Simulation summary

When the (112̄0) surface of HgGeSe [P3m1] (3.9 Å film) is calculated with WC, the VBM depth below vacuum is 4.81 eV.

When conduction electrons in strontium yttrium tantalate [I4/m] is calculated with r2SCAN with spin–orbit coupling, the Seebeck coefficient at 900 K and a carrier concentration of 1e+18 cm⁻³ is -744 μV K⁻¹, the Seebeck coefficient at 900 K and a carrier concentration of 1e+19 cm⁻³ is -546 μV K⁻¹, the Seebeck coefficient at 900 K and a carrier concentration of 1e+20 cm⁻³ is -349 μV K⁻¹ and the Seebeck coefficient at 900 K and a carrier concentration of 1e+21 cm⁻³ is -161 μV K⁻¹.

We ran DFT-r2SCAN on Cd3ZnO4 [Cmmm] and found that its band gap pressure coefficient is 2.7 meV/GPa, its calculated bandgap volume deformation potential α_V is -0.37 eV, its calculated volume deformation potential of the minimum direct band gap is -0.40 eV and its B is 140 GPa.

When NbNi2Si2 [I4/mmm] is calculated with MACE-MPA-0 (machine-learned potential), the lowest ω_opt(Γ) (< 0 if imaginary) is 104.4 1/cm.

When HgFe₂Cl₆ [P2₁/c] is calculated with r2SCAN+U+rVV10, the energy above the ground-state hull is 123 meV atom⁻¹, the calculated density is 3.61 g/cm^3 and the E_form (SOC) is -0.942 eV/atom.

We ran DFT-r2SCAN on the (1 0 1) surface of LaRh₂P₂ [P4/nmm] (terminated by a half-occupied layer of La over RhP) and found that its specific surface energy is 1.18 J m⁻².

When 2H-vanadium(IV) telluride [P6₃/mmc] is calculated with r2SCAN with spin–orbit coupling, the orbital contribution to the V magnetic moment with spins oriented along the c axis is -0.009 Bohr magnetons.

When C₄H₇I₂NTe₂ [Cc] (+1.2% uniaxial strain along [001]) is calculated with DFT-HSE06 (remark: doubtful), the electron band mass is 1.79 m0.

We ran DFT-r2SCAN on Mg₃Al [P6₃/mmc] and found that its nearest-neighbour Mg–Mg distance is 3.02 angstrom and its first-neighbor distance r(Mg–Al) is 3.06 angstrom.

We ran r2SCAN+rVV10 on La₄AsSe₃ [Cmmm] and found that its interband ε_2 at 0.5 eV is 7.2, its interband ε_2 at 0.75 eV is 1.8, its interband ε_2 at 1 eV is 1.2, its interband ε_2 at 1.25 eV is 0.93, its interband ε_2 at 1.5 eV is 1.1 and its interband ε_2 at 2 eV is 1.7.

When Mg₅Te₄S [I4̄m2] is calculated with r2SCAN+rVV10, the piezoelectric d coefficient for hydrostatic loading is 0.0 pC/N, the largest shear component of the piezoelectric tensor d_ij is 10.7 pC/N and the maximum thickness-shear mode (TSM) coupling k² is 3.0 %.

When NaCrSnS₄ [Pm] is calculated with r2SCAN shifted to the HSE06 gap, the refractive index at 589 nm normal to the ab plane is 2.42, the refractive index along the b axis at 589 nm is 2.82 and the refractive index along the a axis at 589 nm is 2.86.

We ran DFT-r2SCAN on LiAuPo [F4̄3m] and found that its total DOS at the Fermi energy calculated with SOC is 0.12 per eV per atom.

When Fe3Si2O8 [P21/c] (at 300 K) is calculated with r2SCAN+U, the lattice component of thermal conductivity (κ_l) is 7.1 W/(m·K), the lattice thermal conductivity κ_l in the absence of isotopic disorder is 7.2 W/(m·K), the κ_ph with boundary scattering for 100 nm grains is 4.8 W/(m·K), the lattice thermal diffusivity (D_lat) is 2.7 mm²/s, the ρc_v is 2.60 MJ/(m³ K) and the specific-heat-weighted anharmonic phonon linewidth in percent of frequency is 1.7.

We ran DFT-r2SCAN on Sc₆PtAg₅ [Immm] (remark: metallic, and in good metals electrons carry most of the heat) and found that its bulk-to-shear modulus ratio is 2.74, its longitudinal sound velocity is 4.50 km s⁻¹, its transverse elastic wave velocity v_t is 2.23 km s⁻¹, its average sound velocity is 2.50 km s⁻¹, its Debye temperature (Θ_D) is 277 K and its minimum lattice thermal conductivity κ_min is 0.69 W/(m·K).

When a largely disordered MoSr electrode on ZrO₂, with 2 interfacial O atoms per nm² is calculated with DFT-r2SCAN (remark: a learned potential made the glass), the workfunction of the detached gate metal is 2.833 eV and the unrelaxed interfacial separation energy per unit area is 3.437 J m⁻².